When Co3Si2 (space group R-3m) is calculated with r2SCAN (remark: another spin order may be lower), the net moment is 1.51 μB/formula unit. When CuMgS2 (space group R3m) is calculated with r2SCAN, the net moment is 0.00 μB/formula unit. We ran LDA on MoF3 (space group R-3c) (remark: not the ground state; doubtful: it relaxed to a cell whose proportions differ from the given one's by over 8%) and found that its net moment is 3.0 μB/formula unit. When K2FeTeO6 (space group R-3m) is calculated with r²SCAN+U, the net moment is 0.00 μB/formula unit. We ran r2SCAN on RaRhCuH6 (space group Pbcm) and found that its net moment is 0.00 μB/formula unit. When VNiB3 (space group Cmcm) is calculated with r2SCAN, the net moment is 0.00 μB/formula unit. We ran r2SCAN on NiPd2Cu2 (space group C2/m) and found that its net moment is 1.02 μB/formula unit. When α-PbO2-type TiO2 is calculated with r²SCAN+rVV10, the net moment is 0.00 μB/formula unit. When CdMoBr6 (space group C2) is calculated with r²SCAN+rVV10, the net moment is 2.0 μB/formula unit. We ran PBE on FeI2 (space group P-3m1) (remark: not the ground state) and found that its net moment is 4.00 μB/formula unit. We ran r2SCAN on Mn6ZnGeN2 (space group P4/mmm) and found that its net moment is 0.13 μB/formula unit. When Ta4Ni3 (space group P6/mmm) is calculated with PBEsol, the net moment is 0.00 μB/formula unit. We ran LDA on MnZn (space group Pm-3m) (remark: not the ground state) and found that its net moment is 2.77 μB/formula unit. When CeNiIn (space group P-62m) is calculated with r2SCAN, the net moment is 0.00 μB/formula unit. When LuUO4 (space group P4/mmm) is calculated with PBEsol (remark: the magnetic order is undecided), the net moment is 1.00 μB/formula unit. We ran HSEsol on Ti3Te2S2Cl4 (space group P2/m) and found that its net moment is 0.00 μB/formula unit. We ran LAK on Ti3Cu (space group Fm-3m) (remark: doubtful: the cells may be in different spin or electronic states, so their differences needn't come from the stated change; another spin order may be lower) and found that its net moment is 5.05 μB/formula unit. We ran r2SCAN on BaRuB (space group P4/nmm) (remark: the magnetic order is undecided) and found that its net moment is 0.73 μB/formula unit. When Pa2AlC2 (space group Cmcm) is calculated with r2SCAN, the net moment is 0.00 μB/formula unit. We ran r2SCAN on TlPuO3 (space group Fd-3m) and found that its net moment is 3.0 μB/formula unit. We ran r2SCAN on Li3Zn2SbO6 (space group C2/m) and found that its net moment is 0.00 μB/formula unit. When Ti3VN4 (space group Pm-3m) is calculated with PBEsol+SOC (remark: other calculations of this phase find no net moment), the net moment is 0.80 μB/formula unit. When O'3-NaNiO2 (space group C2/m) is calculated with PBE (remark: not the ground state), the net moment is 0.00 μB/formula unit. When FeCu (space group P4/nmm) is calculated with r2SCAN, the net moment is 2.87 μB/formula unit. When Zr9MoCr3Ni (space group P63/mmc) is calculated with PBE, the net moment is 0.00 μB/formula unit. We ran HSE06 on NiAs-type CrTe and found that its net moment is 4.00 μB/formula unit. When Hg2Mn2SeTe3 (space group P3m1) is calculated with WC (remark: another spin order may be lower), the net moment is 9.92 μB/formula unit. When Sr2RuCdO6 (space group C2/m) is calculated with BLYP+U, the net moment is 2.0 μB/formula unit. When Hf3Mo2C4 (space group P-3m1) is calculated with r2SCAN, the net moment is 0.00 μB/formula unit. We ran r²SCAN+rVV10 on Ta3BSe (space group Cmcm) and found that its net moment is 0.00 μB/formula unit. When UCu2P2 (space group P-3m1) is calculated with PBEsol (remark: doubtful; other calculations of this phase find no net moment), the net moment is 2.0 μB/formula unit. We ran r2SCAN on LaTi2Al20 (space group Fd-3m) and found that its net moment is 0.00 μB/formula unit.